Computed values

Crystal & Symmetry & Theory & Remark & Result \\
\hline
CaSr2BaS4 & Cmmm & CAM-B3LYP & - & cell volume V 448.7 Å³; number of formula units Z 2 \\
KSrBi & F-43m & PBE & - & unit cell volume 548.3 Å³; number of atoms in the cell 12 \\
La10OSe14 & I41/acd & PBE0 & - & cell volume (200 atoms) 5364 Å³ \\
rock salt TaC & Fm-3m & revPBE & - & cell volume V 90.56 Å³; number of atoms in the cell 8 \\
RhAlGe & F-43m & r2SCAN & - & conventional cell volume 197.4 Å³; number of atoms in the cell 12 \\
NiTh2N3 & Immm & r2SCAN & - & conventional cell volume 170.9 Å³; number of atoms in the cell 12 \\
C8H32B6CrO2 & P2_1/c & r²SCAN+rVV10 & not the ground state; doubtful: the run may have ended in a false, metastable or unconverged electronic or spin state & volume of the unit cell 771.4 Å³; number of atoms in the cell 98 \\
InRh4Ti2Hf & C2/m & r2SCAN & - & unit-cell volume 252.7 Å³; number of formula units Z 2 \\
AlWZr2N4 & Cm & PBEsol & - & cell volume 174.5 Å³; number of atoms in the cell 16 \\
Bi2ScZrCd2 & P-4m2 & MACE-MPA-0 (machine-learned potential) & - & unit cell volume 154.4 Å³; number of atoms in the cell 6; volume per atom 25.74 Å³ \\
MoC & F-43m & LDA+SOC & - & unit-cell volume (Z = 4) 98.60 Å³ \\
BiCoO3 & Pm-3m & SCAN+rVV10 & - & unit cell volume (Z = 1) 52.98 Å³; volume per atom 10.60 Å³ \\